First-principles data

With MACE-MPA-0 (machine-learned potential), we obtain for the (010) surface of Ga3PAs2 in Cc (5.9 Å film) a surface energy σ of 0.67 J m-2.

Calculations on HgGa2Se2 in P63/mmc with HSE06+D3 yield a theoretical energy band gap of 0.18 eV.

With r²SCAN + spin-orbit coupling, we obtain for electrons in HgZn2S3 in Fdd2 a Seebeck coefficient S at T = 900 K and doping concentration 1e+18 cm⁻³ of -407 μV K⁻¹, a Seebeck coefficient S at T = 900 K and doping concentration 1e+19 cm⁻³ of -218 μV K⁻¹ and a Seebeck coefficient S at T = 900 K and doping concentration 1e+20 cm⁻³ of -80 μV K⁻¹.

Calculations on Sr8AuSb5 in I-4 with r²SCAN + spin-orbit coupling yield a spin splitting of the valence band of 0.00 meV, a VB spin-splitting coefficient α of 0.07 eV Å and a spin splitting Δ_CB of 300 meV.